Simulation summary

Within HSE06 hybrid DFT, Ag2MnSO6 (space group R3) is found to have a theoretical band gap Eg of 2.63 eV.
Within r²SCAN+rVV10, Zn2Cr5(PO4)6 (space group P-1) is found to have a cell volume per atom of 10.8 Å³ per atom.
HfTiGa4Al6 (space group I-42m) was studied in r2SCAN meta-GGA, where its heat of formation equals -0.23 eV/atom.
Within DFT (PBEsol), a Sn-on-B substitution in chalcopyrite CuBS2 (substituted fraction x = 1/8) (remark: doubtful) is found to have a substitution energy of 2.32 eV.
YPt3B2 (space group P6/mmm) was studied in DFT (PBEsol), where its softest optical mode frequency at q = 0 (negative if unstable) equals -72.96 cm^-1.
Sc4Si2N (space group I4/mmm) was studied in r2SCAN meta-GGA, where its average Bader charge of Sc equals 1.58 e, its average Bader charge of Si equals -2.18 e and its average Bader charge of N equals -1.95 e.
Within r2SCAN meta-GGA, Ca3MnNi8 (space group R3m) is found to have a volume scaling exponent of the magnetic moment of 0.67 and a K of 112 GPa.
Within HSE06 hybrid DFT, Ra2LaOsO6 (space group Fm-3m) is found to have a theoretical band gap Eg of 1.89 eV.
RaCeBr4 (space group C2/c) was studied in r²SCAN+U, where its energy above the convex hull equals 0.0 meV/atom and its calculated density equals 5.29 g/cc.
Within r²SCAN+rVV10 shifted to the HSE06 gap, Cs4CeY3S8 (space group R-3m) is found to have a theoretical absorption onset energy minus bandgap of 2.39 eV, a threshold energy for direct absorption of 10 per micrometer of 5.29 eV, an α_direct at λ = 589 nm of 0.00 per μm and an ideal solar cell efficiency for a 0.5 μm thick absorber with direct absorption only of 3.3 %.
Within r2SCAN meta-GGA, Ca5MgGa6 (space group Immm) is found to have a shortest Mg–Ga distance of 2.79 Å, a closest Ga–Ga contact distance of 2.81 Å and a shortest Ca–Ga distance of 3.01 Å.
Within r2SCAN meta-GGA, TiTaMoGa (space group P4mm) is found to have an interband part of Im ε(ω) at a photon energy of 3 eV of 23 and an interband part of Im ε(ω) at a photon energy of 5 eV of 13.
SrYPt2Ga2 (space group P-3m1) was studied in r2SCAN meta-GGA, where its elastic constant C11 equals 150 GPa, its elastic constant C12 equals 90.6 GPa, its elastic constant C13 equals 57.6 GPa, its elastic constant C33 equals 85.0 GPa, its elastic constant C44 equals 28.5 GPa and its elastic constant C14 equals 2.8 GPa.
Within r²SCAN+U, Na2UCl6 (space group P42/mnm) is found to have an effective hole mass parallel to the ab plane of 21 m0.
the fcc Ag (110)/monoclinic CoGe (110) interface, fit 3 was studied in r²SCAN+rVV10, where its W_sep equals 2.28 J/m2, its d_min (film–substrate) equals 2.52 Å and its contact potential difference (CPD) equals -0.629 eV.
Ca4MgZnIn2 (space group R-3m) was studied in r2SCAN meta-GGA, where its magnitude of the Zn quadrupole coupling constant equals 2.11 MHz, its highest ν_NQR(Zn) equals 0.634 MHz, its principal EFG component Vzz at the In site equals 0.67 ×10²¹ V/m², its indium electric field gradient (EFG) asymmetry parameter equals 0.00, its magnitude of the In quadrupole coupling constant equals 12.6 MHz and its highest ν_NQR(In) equals 2.10 MHz.